Simulation summary

Ag4HgGe2S7 [Cc], (0 1 0) slab by r2SCAN (remark: on (010), next to Ge and S) → r2SCAN H2(g) dissociative chemisorption barrier 0.407 eV, r2SCAN final-state (FS) energy of H2 split into neighbouring adsorbates -0.70 eV, r2SCAN transition-state energy for H2 dissociation 0.41 eV